Task: estimate the DFT (r2SCAN) result for TiCuGeAs (space group No. 129).
Answer: electrons per atom (filled shells, Ti 3d) 3.0, band centre from the Fermi level (filled shells, Ti 3d) -2.35 eV, electrons per atom (filled shells, Cu 3d) 9.7, band centre from the Fermi level (filled shells, Cu 3d) -3.72 eV, electrons per atom (filled shells, Ge 4s) 1.3 and band centre from the Fermi level (filled shells, Ge 4s) -9.17 eV

Q: What does DFT (r2SCAN) give for KB3N2H12 (space group No. 63)?
A: The electrons per atom (filled shells, H 1s) is 0.8 and the band centre from the valence band top (filled shells, H 1s) is -2.68 eV.

Task: estimate the DFT (r2SCAN) result for krieselite (Al2GeO4F2).
Answer: electrons per atom (filled shells, Al 3p) 0.6, band centre from the valence band top (filled shells, Al 3p) -4.19 eV, electrons per atom (filled shells, Ge 4s) 0.6, band centre from the valence band top (filled shells, Ge 4s) -7.37 eV, electrons per atom (filled shells, Ge 4p) 1.0 and band centre from the valence band top (filled shells, Ge 4p) -4.17 eV

Task: estimate the r2SCAN+U result for KNiAsO4·H2O (space group No. 31).
Answer: electrons per atom (filled shells, As 4s) 0.5, band centre from the valence band top (filled shells, As 4s) -8.28 eV, electrons per atom (filled shells, As 4p) 1.2, band centre from the valence band top (filled shells, As 4p) -4.54 eV, electrons per atom (filled shells, O 2p) 5.1 and band centre from the valence band top (filled shells, O 2p) -2.79 eV

Q: What does r2SCAN+rVV10 give for C13H9N5O2 (space group No. 2)?
A: The electrons per atom (filled shells, C 2p) is 2.8, the band centre from the valence band top (filled shells, C 2p) is -4.93 eV, the electrons per atom (filled shells, H 1s) is 0.7, the band centre from the valence band top (filled shells, H 1s) is -6.01 eV, the electrons per atom (filled shells, O 2p) is 4.4 and the band centre from the valence band top (filled shells, O 2p) is -3.59 eV.

Task: estimate the DFT (r2SCAN) result for cerium cobalt titanium sulfide (Ce2CoTiS5) (space group No. 36).
Answer: electrons per atom (filled shells, Ce 5d) 1.8, electrons per atom (filled shells, Ce 4f) 1.2, band centre from the valence band top (filled shells, Ce 4f) -0.55 eV, electrons per atom (filled shells, Co 3d) 7.6, band centre from the valence band top (filled shells, Co 3d) -2.47 eV and electrons per atom (filled shells, Ti 3d) 2.8

Task: estimate the r2SCAN+U+rVV10 result for cupric fluoborate (space group No. 12).
Answer: electrons per atom (filled shells, Cu 3d) 9.1, band centre from the valence band top (filled shells, Cu 3d) -2.86 eV, electrons per atom (filled shells, B 2p) 0.8, band centre from the valence band top (filled shells, B 2p) -4.99 eV, electrons per atom (filled shells, F 2p) 5.5 and band centre from the valence band top (filled shells, F 2p) -2.83 eV

Task: estimate the r2SCAN+U result for mercury chromium neptunium oxide (HgCrNpO6) (space group No. 15).
Answer: electrons per atom (filled shells, Hg 5d) 9.8, band centre from the valence band top (filled shells, Hg 5d) -5.59 eV, electrons per atom (filled shells, Cr 3d) 3.9, band centre from the valence band top (filled shells, Cr 3d) -3.31 eV, electrons per atom (filled shells, Np 6d) 1.6 and band centre from the valence band top (filled shells, Np 6d) -4.22 eV

Task: estimate the r2SCAN+U result for nickel manganese tantalum oxide (NiMnTaO6) (space group No. 102).
Answer: electrons per atom (filled shells, O 2p) 4.9 and band centre from the Fermi level (filled shells, O 2p) -3.08 eV

Q: What does DFT (r2SCAN) give for Y4Ag2AuGa (space group R-3m)?
A: The electrons per atom (filled shells, Y 4d) is 2.1, the band centre from the Fermi level (filled shells, Y 4d) is -2.18 eV, the electrons per atom (filled shells, Ag 4d) is 9.7, the band centre from the Fermi level (filled shells, Ag 4d) is -5.29 eV, the electrons per atom (filled shells, Au 5d) is 9.5 and the band centre from the Fermi level (filled shells, Au 5d) is -5.05 eV.

Task: estimate the DFT (r2SCAN) result for vanadium gallium nitride (V2GaN) (space group No. 166).
Answer: electrons per atom (filled shells, V 3d) 3.7, band centre from the Fermi level (filled shells, V 3d) -2.51 eV, electrons per atom (filled shells, Ga 4s) 1.2, band centre from the Fermi level (filled shells, Ga 4s) -6.63 eV, electrons per atom (filled shells, Ga 4p) 2.3 and band centre from the Fermi level (filled shells, Ga 4p) -3.49 eV

Task: estimate the r2SCAN+rVV10 result for barium lanthanum scandium sulfide (Ba3LaScS6) (space group No. 167).
Answer: electrons per atom (filled shells, Ba 5p) 6.0, band centre from the valence band top (filled shells, Ba 5p) -11.76 eV, electrons per atom (filled shells, La 5d) 1.9, electrons per atom (filled shells, La 4f) 0.2, band centre from the valence band top (filled shells, La 4f) -0.98 eV and electrons per atom (filled shells, Sc 3d) 1.6

Q: What does DFT (r2SCAN) give for La3N2Se (space group Cmcm)?
A: The electrons per atom (filled shells, Se 4p) is 4.6 and the band centre from the Fermi level (filled shells, Se 4p) is -3.91 eV.

Task: estimate the DFT (r2SCAN) result for cobalt iron germanide (Co2FeGe) (space group No. 123).
Answer: electrons per atom (filled shells, Co 3d) 7.9, band centre from the Fermi level (filled shells, Co 3d) -2.63 eV, electrons per atom (filled shells, Fe 3d) 6.6, band centre from the Fermi level (filled shells, Fe 3d) -3.64 eV, electrons per atom (filled shells, Ge 4s) 1.4 and band centre from the Fermi level (filled shells, Ge 4s) -10.19 eV

Q: What does DFT (r2SCAN) give for RuRh4In5 (space group P4/mmm)?
A: The electrons per atom (filled shells, In 5p) is 2.0 and the band centre from the Fermi level (filled shells, In 5p) is -4.12 eV.

Task: estimate the r2SCAN+rVV10 result for Li2PbGeTe4 (space group No. 8).
Answer: electrons per atom (filled shells, Pb 6s) 1.9, band centre from the valence band top (filled shells, Pb 6s) -7.86 eV, electrons per atom (filled shells, Pb 6p) 1.7, electrons per atom (filled shells, Ge 4s) 1.4, band centre from the valence band top (filled shells, Ge 4s) -9.32 eV and electrons per atom (filled shells, Ge 4p) 2.5